crystal	space group	theory	result
KNdV₃O₈	R3̄, #148	PBE+U	unit cell volume (hexagonal axes, 78 atoms) 1119 Å³
Rh₄CuAl₅	P4/mmm, #123	SOGGA11	cell volume (10 atoms) 135.4 Å³
Au₂CdSiTe₄	I4̄2m, #121	PET-MAD-S 1.6 (machine-learned potential)	cell volume (16 atoms) 493.0 Å³
YbVO₄	I4₁/amd, #141	DFT (r2SCAN)	conventional cell volume (Z = 4) 308.4 Å³; volume per atom 12.85 Å³
beta-tin Ge	I41/amd	PET-OMAD-S (machine-learned potential)	unit cell volume (4 atoms) 73.27 Å³
B4O5F2	Pnma	DFT (r2SCAN)	cell volume 378.4 Å³; number of atoms in the cell 44
ordered In₀.₆Ga₀.₄As₀.₈P₀.₂	R3m, #160	PET-OMAD-S (machine-learned potential)	volume of the unit cell (hexagonal axes) 764.8 Å³; number of atoms in the cell 30; volume per atom 25.49 Å³
RbSnP	R3m, #160	HSE12	cell volume (hexagonal axes, 9 atoms) 282.1 Å³
CuPt-ordered InAlP2	R3m	GFN1-xTB (tight binding)	unit cell volume (hexagonal axes) 285.5 Å³; number of formula units Z 3
Pd₃Ag₄	Immm, #71	DFT (r2SCAN)	cell volume 226.5 Å³; number of formula units Z 2; volume per atom 16.18 Å³
TaCu₂	I4/mmm, #139	EAM (force field)	unit cell volume 80.36 Å³; number of atoms in the cell 6
ordered Sr₀.₅Ba₀.₅HfO₃	P4/mmm, #123	MACE-MPA-0 (machine-learned potential)	unit cell volume (10 atoms) 145.3 Å³